First-principles data

Pb₂AlNbO₆ (Fm3̄m), same cell size and shape as Ba₂AlNbO₆ / SevenNet-l3i5 (machine-learned potential) / polycrystalline longitudinal sound velocity: 5.317 km s⁻¹ / transverse wave speed c_T in a polycrystalline solid: 2.861 km s⁻¹ / Debye temperature Θ_D from the average sound velocity: 402.9 K
BaSr₂In₆O₁₂ (P6̄) / DFT-r2SCAN / rigidity modulus: 64.6 GPa / E: 168 GPa / Poisson's ratio ν: 0.30 / density: 6.91 g/cm^3 / bulk modulus under hydrostatic loading: 142 GPa / universal anisotropy index A^U: 0.11